vanadium nickel silicide (VNiSi) (space group Pnma), (010) slab, film 5.3 angstroms in thickness by PBEsol+DMFT → electronic specific heat coefficient 13.650 mJ/(mol K²)
intermetallic Pd<sub>4</sub>AgBi (space group C2/m) by r2SCAN → energy above hull (E<sub>hull</sub>) 38 meV per atom, E<sub>coh</sub> per atom 3.75 eV per atom, total density of states (TDOS) at E<sub>F</sub> 0.39 per eV per atom, band-structure Sommerfeld coefficient γ<sub>band</sub> 5.52 mJ/(mol K²), density ρ 12.22 g cm⁻³, formation energy with SOC -0.116 eV per atom
intermetallic V<sub>3</sub>MnAl<sub>2</sub> (space group P4mm) by r2SCAN → E<sub>coh</sub> per atom 4.36 eV per atom, total density of states (TDOS) at E<sub>F</sub> 0.37 per eV per atom, band-structure Sommerfeld coefficient γ<sub>band</sub> 5.28 mJ/(mol K²), density ρ 5.08 g cm⁻³
intermetallic YNb<sub>2</sub>Pd<sub>9</sub> (space group I4/mmm) by r2SCAN → energy above hull (E<sub>hull</sub>) 29 meV per atom, E<sub>coh</sub> per atom 5.05 eV per atom, total density of states (TDOS) at E<sub>F</sub> 0.31 per eV per atom, band-structure Sommerfeld coefficient γ<sub>band</sub> 8.8 mJ/(mol K²), density ρ 10.67 g cm⁻³
intermetallic VPd<sub>3</sub> (space group P6<sub>3</sub>/mmc) by PBEsol+DMFT → electronic specific heat coefficient 29.760 mJ/(mol K²)
rubidium magnesium iron chloride (RbMgFe<sub>2</sub>Cl<sub>8</sub>) (space group C2/m) by r²SCAN+U+rVV10 → energy above hull (E<sub>hull</sub>) 85 meV per atom, total density of states (TDOS) at E<sub>F</sub> 0.68 per eV per atom, band-structure Sommerfeld coefficient γ<sub>band</sub> 19.3 mJ/(mol K²), density ρ 2.60 g cm⁻³
FePt4ZnGa2 (space group P4/mmm) by r2SCAN → energy above hull (E<sub>hull</sub>) 69 meV per atom, E<sub>coh</sub> per atom 4.85 eV per atom, total density of states (TDOS) at E<sub>F</sub> 0.27 per eV per atom, band-structure Sommerfeld coefficient γ<sub>band</sub> 5.20 mJ/(mol K²), density ρ 14.96 g cm⁻³, formation energy with SOC -0.497 eV per atom
intermetallic Hf<sub>3</sub>Rh<sub>2</sub>NiGa<sub>3</sub> (space group P-62m), (10-10) slab, film 6.1 angstroms in thickness by PBEsol+DMFT → electronic specific heat coefficient 25.461 mJ/(mol K²)
SmNi2As2 (space group P4/nmm) by r2SCAN → energy above hull (E<sub>hull</sub>) 6 meV per atom, total density of states (TDOS) at E<sub>F</sub> 0.33 per eV per atom, band-structure Sommerfeld coefficient γ<sub>band</sub> 3.95 mJ/(mol K²), density ρ 8.55 g cm⁻³
scandium palladium germanide (ScPd<sub>5</sub>Ge<sub>2</sub>) (space group Immm) by PBEsol+DMFT → electronic specific heat coefficient 7.904 mJ/(mol K²)
intermetallic Ru<sub>4</sub>AlSn<sub>3</sub> (space group Im-3m) by r2SCAN → orientation-averaged linear thermal expansion coefficient α<sub>L</sub>(300 K) 9.220 ppm/°C, average Grüneisen parameter at 300 K 2.264, constant-pressure heat capacity at 300 K 192.32 J/(mol K), 298.15 K entropy 252.56 J/(mol K)
TbWB4 (space group Pbam) by r2SCAN → 50 K vibrational entropy 4.2 J/(mol K), 100 K vibrational entropy 20.4 J/(mol K), 200 K vibrational entropy 56.4 J/(mol K), 298 K vibrational entropy 90.0 J/(mol K), 600 K vibrational entropy 172.2 J/(mol K), 1000 K vibrational entropy 243.0 J/(mol K)